| formula | space group | functional | result | measured |
|---|---|---|---|---|
| K2Cd(TeO3)2 | #166 | r2SCAN | effective mass of conduction electrons within the a–b plane 1.5 mₑ; electron effective mass along the c axis 18 mₑ | - |
| Rb2PdPoO6 | #164 | r2SCAN | hole effective mass mh* in the (001) plane 12 mₑ; mh* (∥ c) 3.1 mₑ | - |
| TaB2(0001) with a Ta2AlC(0001) overlayer | - | r²SCAN+rVV10 | W_sep 6.83 J/m2; shortest interatomic distance across the interface 3.00 Å; contact potential difference Φ(Ta2AlC) − Φ(TaB2) 0.234 eV | - |
| ZrSnS3 | #62 | r²SCAN+rVV10 | energy above the convex hull 0.0 meV atom⁻¹; atomization energy per atom 5.04 eV/atom; density 4.24 g/cc; formation energy per atom including spin-orbit coupling -1.297 eV/atom | density = 4.302 g/cm³ (orthorhombic, calculated from X-ray cell) |